DFT results

compound, space group, case, theory, 50% quantile of the κ_L-weighted phonon frequency distribution [cm⁻¹], 90% quantile of the κ_L-weighted phonon frequency distribution [cm⁻¹]
Ba2CuTaO6, "Fm-3m, No. 225", at 300 K, r²SCAN, 72, 301
MoO3, "Pc, No. 7", at 600 K, r²SCAN, 88, 370
CuAl5Se8, "F-43m, No. 216", at 600 K, r²SCAN, 47, 127
Ni2MnTi3(PO4)6, R3, at 300 K, r2SCAN+U, 56, 166
BaYCuFeO5, "P4mm, No. 99", at 600 K, r2SCAN+U, 70, 359
MnPdTeO6, "P-31c, No. 163", at 300 K, r2SCAN+U, 79, 178
SrZnOSe, "P63mc, No. 186", at 300 K, r²SCAN, 64, 144
Ca3Mn2Si3O12, "I41/a, No. 88", at 600 K, r2SCAN+U, 65, 324
Mg2SnVO6, "P1, No. 1", at 300 K, r2SCAN+U, 74, 198
Ca2BN2H, "Pnma, No. 62", at 600 K, r²SCAN, 81, 212
CaSnTeO6, "P312, No. 149", at 600 K, r²SCAN, 78, 196
YScSe3, Pnma, at 600 K, r²SCAN, 45, 171
Y2Si3O3N4, "P-421m, No. 113", at 600 K, r²SCAN, 79, 573
MnAl2Te4, I-4, at 300 K, r2SCAN+rVV10, 33, 74
Cu4TiS4, I-42m, at 600 K, r²SCAN, 40, 70
K3SbSe3, "P213, No. 198", at 300 K, r2SCAN+rVV10, 23, 56